[PET-OMat-S (machine-learned potential)] trigonal W-Ru-Co compound W₂Ru₇Co (space group No. 156): volume of the conventional unit cell = 140.0 Å³, number of atoms in the cell = 10
[r²SCAN+D3(BJ)] tetragonal ordered AlP₀.₂As₀.₈ (space group No. 119): unit-cell volume (20 atoms) = 442.0 Å³, volume per atom = 22.10 Å³
[MACE-MPA-0 (machine-learned potential)] ZrNiGe half-Heusler: unit-cell volume = 204.9 Å³, number of atoms in the cell = 12, volume per atom = 17.08 Å³
[DFT-PBEsol] tetragonal Na₂RaSiO₄ (space group No. 121): cell volume V (Z = 2) = 232.2 Å³
[PET-OMat-S (machine-learned potential)] tetragonal MgCd₂ZnS₄ (magnesium cadmium zinc sulfide) (space group No. 82): unit cell volume = 380.3 Å³, number of atoms in the cell = 16
[PET-MAD-S 1.6 (machine-learned potential)] hexagonal LuIn₂Bi₂As (lutetium indium bismuth arsenide) (space group No. 187): volume of the unit cell (6 atoms) = 216.2 Å³, volume per atom = 36.03 Å³
[DFT-r2SCAN] tetragonal Pd₄Ge (palladium germanide) (space group No. 125): unit cell volume (10 atoms) = 157.0 Å³
[DFT-r2SCAN] monoclinic Ba₃RhSe₅ (barium rhodium selenide) (space group No. 14): volume of the unit cell (Z = 8) = 2251 Å³
[DFT-r2SCAN] rhombohedral Ca-Pd-Ga compound Ca₂Pd₃Ga (space group No. 166): cell volume V (hexagonal axes, Z = 3) = 337.3 Å³
[optB88-vdW] tetragonal LaRu₂GeP (space group No. 107): cell volume = 183.3 Å³, number of atoms in the cell = 10
[DFT-PBEsol] rhombohedral LiSc₂NbO₆ (lithium scandium niobium oxide) (space group No. 146): cell volume (hexagonal axes, Z = 3) = 341.5 Å³
[r²SCAN+D4] SrCu2O2 (space group I41/amd): unit-cell volume = 288.4 Å³, number of atoms in the cell = 20
[SevenNet-0+D3(BJ) (machine-learned potential)] HfZr3S2Se6 (space group Pm): unit cell volume = 283.1 Å³, number of formula units Z = 1
[DFT (LDA)] Ti2HgI2Br2 (space group C2/m): cell volume = 371.0 Å³, number of atoms in the cell = 14
[PET-OMAD-S (machine-learned potential)] Rb2AgRhH6 (space group P-3m1): cell volume V = 158.5 Å³, number of formula units Z = 1
[DFT-r2SCAN] cubic Y₃GaP₄ (yttrium gallium phosphide) (space group No. 221): unit cell volume = 176.9 Å³, number of atoms in the cell = 8